Computed values

## Al4SiO8 (C2/m)
r²SCAN results
mean force-constant self-term for Al: 407 N/m
mean force-constant self-term for Si: 460 N/m
mean force-constant self-term for O: 327 N/m

## BaMnSiSe4 (P2_1/m)
r²SCAN+rVV10 results
mean force-constant self-term for Ba: 50 N/m
mean force-constant self-term for Mn: 70 N/m
mean force-constant self-term for Si: 245 N/m
mean force-constant self-term for Se: 112 N/m

## Ba2TiOF6 (Cc)
r²SCAN results
mean force-constant self-term for Ba: 100 N/m
mean force-constant self-term for Ti: 468 N/m
mean force-constant self-term for O: 242 N/m
mean force-constant self-term for F: 92 N/m

## intermetallic Ta6Zn7 (R-3m)
r²SCAN results
mean force-constant self-term for Ta: 193 N/m
mean force-constant self-term for Zn: 142 N/m